Boltzmann equation in PBEsol run on LiNbO2 (space group P63/mmc), temperature: 300 finished: mean lattice thermal conductivity at 300 K by the Boltzmann equation in PBEsol = 21.40 W/(m K), lattice thermal conductivity in its worst direction at 300 K by the Boltzmann equation in PBEsol = 5.08 W/(m K), ratio of the best direction's lattice thermal conductivity to the worst's at 300 K by the Boltzmann equation in PBEsol = 5.82, mean width of the phonons, as a share of their frequency, at 300 K by the Boltzmann equation in PBEsol = 1.53 %, share of the lattice thermal conductivity that is tunnelling between modes at 300 K by the Boltzmann equation in PBEsol = 0.70 %